We ran PBE on MnP in P63/mmc (remark: not the ground state) and found that its net magnetic moment is 1.32 μB/formula unit.
We ran r2SCAN on Na₄Zr₂Si₃O₁₂ in R-3c and found that its net magnetic moment is 0.00 μB/formula unit.
We ran r²SCAN+rVV10 on CdInAlS₄ in Imma and found that its net magnetic moment is 0.00 μB/formula unit.
When ZrNi₂Si₂ in I4/mmm is calculated with r2SCAN, the net magnetic moment is 0.00 μB/formula unit.
When SrY₂F₈ in C2/m is calculated with r2SCAN, the net magnetic moment is 0.00 μB/formula unit.
We ran HSE06 on NaB₃CN₂ in Cmcm and found that its net magnetic moment is 0.00 μB/formula unit.
When CaCu₂SiSe₄ in I222 is calculated with r2SCAN, the net magnetic moment is 0.00 μB/formula unit.
When K₂PbSnCl₆ in P2₁/c is calculated with r²SCAN+rVV10, the net magnetic moment is 0.00 μB/formula unit.
We ran r²SCAN+U on MgMn₂Cr₂O₈ in Imm2 and found that its net magnetic moment is 0.00 μB/formula unit.
We ran r2SCAN on LaGdCu₂O₂S₂ in P4mm and found that its net magnetic moment is 0.00 μB/formula unit.
When Ru₂Be₂Ga in I4/mmm is calculated with r2SCAN (remark: the magnetic order is undecided), the net magnetic moment is 0.00 μB/formula unit.
We ran r²SCAN+rVV10 on AgTiVSe₄ in P2/m and found that its net magnetic moment is 2.01 μB/formula unit.
We ran PBEsol+SOC on UPd₂Ge₂ in I4/mmm and found that its net magnetic moment is 0.00 μB/formula unit.
When Ag₂GeS₃ in Cmc2₁ is calculated with r²SCAN+rVV10, the net magnetic moment is 0.00 μB/formula unit.
We ran rVV10 on L21 Ru₂MnGe (remark: in its own antiferromagnetic order) and found that its net magnetic moment is 0.00 μB/formula unit.
We ran r²SCAN+U on MgTiWO6 in P42nm and found that its net magnetic moment is 0.00 μB/formula unit.
When Mn₆O₇F₅ in Amm2 is calculated with r²SCAN+U, the net magnetic moment is 1.00 μB/formula unit.
When TaRu7 in P-6m2 is calculated with r2SCAN, the net magnetic moment is 0.00 μB/formula unit.
When CoNi₂Cu in Cmmm is calculated with r²SCAN+rVV10 (remark: another spin order may be lower), the net magnetic moment is 3.09 μB/formula unit.
We ran PBEsol on spinel zinc thiochromite in Fd-3m and found that its net magnetic moment is 5.99 μB/formula unit.
We ran r²SCAN+U on Sr₈MgV₃O₁₆ in C2/m and found that its net magnetic moment is 0.00 μB/formula unit.
We ran r2SCAN on Be4P6N12S in I-43m and found that its net magnetic moment is 0.00 μB/formula unit.
When FeIr₃ in P6₃/mmc is calculated with PBEsol+SOC (remark: not the ground state), the net magnetic moment is 2.46 μB/formula unit.
We ran PBEsol on Fe₂CoPtB₂ in Pma2 (remark: another spin order may be lower) and found that its net magnetic moment is 4.96 μB/formula unit.
We ran PBE on τ-AlMn in P4/mmm (remark: other calculations of this phase find no net moment) and found that its net magnetic moment is 2.35 μB/formula unit.
We ran r²SCAN+rVV10 on TlPb₂Br₄Cl₃ in C2/m and found that its net magnetic moment is 0.00 μB/formula unit.
When cadmium pyroniobate in Fd-3m is calculated with HSEsol, the net magnetic moment is 0.00 μB/formula unit.
We ran r2SCAN on Sr₃PtHfTiO₉ in P2₁/c and found that its net magnetic moment is 0.00 μB/formula unit.
When Mg2AgGa in Fm-3m is calculated with r2SCAN, the net magnetic moment is 0.00 μB/formula unit.
When SmPt₃S₄ in Pm-3n is calculated with r2SCAN (remark: 4f moments left out), the net magnetic moment is 0.00 μB/formula unit.
When HgPt₄S₅ in I-4m2 is calculated with r2SCAN, the net magnetic moment is 0.00 μB/formula unit.
When ZnGa₂GeN₄ in I-42m is calculated with r2SCAN, the net magnetic moment is 0.00 μB/formula unit.